Computed values

- SrMoPO2 in P4/mmm: PBEsol+DMFT Sommerfeld coefficient 4.775 mJ/(mol K²)
- Fe₂Mn₅ in C2/c, no. 15: PBEsol+DMFT Sommerfeld coefficient 26.117 mJ/(mol K²)